crystal	space group	method	cell volume per atom [Å^3/atom]
Ni₄TiSc₂Si₄	#71	r2SCAN	13.7